Calculated properties

Task: estimate the HSEsol result for cubic AlBaF₆ [Fm-3m, no. 225].
Answer: lowest optical phonon at the zone centre (negative if imaginary) 17.58 cm⁻¹

Task: estimate the DFT (r2SCAN) result for Rb2AcYSe4 [P2/m].
Answer: lowest optical phonon at the zone centre (negative if imaginary) 53.84 cm⁻¹, mean electronic relative permittivity 4.653 and long-wavelength refractive index (mean over directions) 2.157

Task: estimate the PET-OMAD-S (machine-learned potential) result for tetragonal Al₄PtIr₃ [P4/mmm, no. 123].
Answer: lowest optical phonon at the zone centre (negative if imaginary) 56.18 cm⁻¹

Task: estimate the DFT (r2SCAN) result for monoclinic RuFe₂Nb₉ [C2/m, no. 12].
Answer: lowest optical phonon at the zone centre (negative if imaginary) 102.6 cm⁻¹

Q: What does HISS give for Ge2O [P-3m1]?
A: The lowest optical phonon at the zone centre (negative if imaginary) is -286.2 cm⁻¹.

Task: estimate the DFT (PBEsol) result for FeO [P42/mmc] (on the lattice of CuO).
Answer: lowest optical phonon at the zone centre (negative if imaginary) 173.3 cm⁻¹

Task: estimate the hybrid DFT (HSE06) result for trigonal Al₃GaN₃As [P3m1, no. 156] (-0.8% biaxial strain in the (0001) plane).
Answer: lowest optical phonon at the zone centre (negative if imaginary) 63.94 cm⁻¹

Q: What does EAM (force field) give for Heusler AlNi₂Ta (+1% biaxial strain in the (001) plane, other dimensions held)?
A: The lowest optical phonon at the zone centre (negative if imaginary) is 172.6 cm⁻¹.

Q: What does DFT (PBEsol) give for orthorhombic SnCu₂La₂ [Immm, no. 71]?
A: The lowest optical phonon at the zone centre (negative if imaginary) is 75.62 cm⁻¹, the electron-phonon coupling constant λ is 0.504 and the electrons' mean free path at 300 K is 3.636 nm.

Task: estimate the DFT (r2SCAN) result for tetragonal Al₆PAs₅ [P-4m2, no. 115] (at 3 GPa).
Answer: lowest optical phonon at the zone centre (negative if imaginary) 68.94 cm⁻¹, mean lattice thermal conductivity at 300 K 60.90 W/(m K), lattice thermal conductivity across the c axis at 300 K 67.93 W/(m K), lattice thermal conductivity along the c axis at 300 K 46.84 W/(m K) and mean lattice thermal conductivity at 300 K with a single isotope of each element 60.90 W/(m K)

Q: What does DFT (r2SCAN) give for CsClF6 [R-3m] (-2% uniaxial strain along [11-20])?
A: The lowest optical phonon at the zone centre (negative if imaginary) is 42.89 cm⁻¹, the mean electronic relative permittivity is 2.329 and the long-wavelength refractive index (mean over directions) is 1.526.

Task: estimate the DFT (PBEsol) result for rhombohedral CrNiF₆ [R-3, no. 148].
Answer: lowest optical phonon at the zone centre (negative if imaginary) 136.6 cm⁻¹

Task: estimate the DFT (r2SCAN) result for tetragonal CoZn₂MnSe₄ [P-42m, no. 111].
Answer: lowest optical phonon at the zone centre (negative if imaginary) 64.93 cm⁻¹

Q: What does PET-OMat-S (machine-learned potential) give for BaAl2TiO6 [R-3]?
A: The lowest optical phonon at the zone centre (negative if imaginary) is 84.81 cm⁻¹, the mean lattice thermal conductivity at 300 K is 3.474 W/(m K), the lattice thermal conductivity across the c axis at 300 K is 4.161 W/(m K), the lattice thermal conductivity along the c axis at 300 K is 2.100 W/(m K) and the mean lattice thermal conductivity at 300 K with a single isotope of each element is 3.481 W/(m K).

Q: What does DFT (PBEsol) give for Zn2SeS [R3m]?
A: The lowest optical phonon at the zone centre (negative if imaginary) is -81.24 cm⁻¹.

Task: estimate the HSE06+D3 result for hexagonal N [P6₃/mmc, no. 194] (+4.5% uniaxial strain along [11-20], other dimensions held).
Answer: lowest optical phonon at the zone centre (negative if imaginary) -43.09 cm⁻¹